Simulation summary

* CuAuAl2Te4 [I-42m], temperature: 600, bands: hse06, carriers: electrons, doping: 19: strained cells' levels (r²SCAN, without spin-orbit coupling) deformation potential Ξ of the conduction band 6.0 eV
* Tb6RhBr10 [P-1]: r²SCAN+rVV10 effective density of states in the valence band at room temperature 4.7e+19 per cm³, splitting between the top valence band and the next same-spin band 0.21 eV, ΔE to VB top of opposite spin 0.06 eV
* Sc2HfPd3Ge3 [Amm2]: DFT-r2SCAN main component Vzz of the EFG tensor at Sc 0.51 ×10²¹ V/m², η of the EFG at Sc 0.35, Sc NQCC (absolute value) 2.72 MHz, highest nuclear quadrupole resonance frequency of scandium 0.576 MHz, main component Vzz of the EFG tensor at Hf -3.21 ×10²¹ V/m², η of the EFG at Hf 0.85
* YCuZnAs2 [P3m1]: HSE06 with spin–orbit coupling undoped electrical conductivity over relaxation time along the a axis at room temperature 0.0014 ×10¹⁸ per Ω m s, undoped electrical conductivity over relaxation time along the a axis at 600 K 0.16 ×10¹⁸ per Ω m s, undoped electrical conductivity over relaxation time along the a axis at 900 K 1.0 ×10¹⁸ per Ω m s, relaxation-time-normalized electrical conductivity of the undoped crystal parallel to the c axis at room temperature 0.00084 ×10¹⁸ per Ω m s, relaxation-time-normalized electrical conductivity of the undoped crystal parallel to the c axis at 600 K 0.10 ×10¹⁸ per Ω m s, relaxation-time-normalized electrical conductivity of the undoped crystal parallel to the c axis at 900 K 0.70 ×10¹⁸ per Ω m s
* MgTi4O8 [F-43m]: r²SCAN+U conduction-band density-of-states effective mass 1.7 m₀, CB effective density of states at room temperature 5.8e+19 per cm³, separation between the lowest conduction band and the next one of the same spin 0.09 eV, valence-band hole effective mass 6.9 m₀, density of states effective mass of holes 7.5 m₀, effective density of states in the valence band at room temperature 5.2e+20 per cm³
* Na4Au2BiSb [Amm2]: r²SCAN+rVV10 per-atom electron population of the occupied Sb(5s) states 1.7, antimony 5s band centre (filled states only, valence band top at zero) -8.89 eV, per-atom electron population of the occupied Sb(5p) states 4.3, antimony 5p band centre (filled states only, valence band top at zero) -1.91 eV
* La3Au4Zn4 [Immm]: DFT-r2SCAN single-crystal elastic constant C11 86.6 GPa, single-crystal elastic constant C12 62.0 GPa, single-crystal elastic constant C13 65.7 GPa, single-crystal elastic constant C22 135 GPa, single-crystal elastic constant C23 81.9 GPa, single-crystal elastic constant C33 128 GPa
* Zr4Ga3Si5 [Cm]: DFT-PBEsol Debye temperature from elastic constants 506.1 K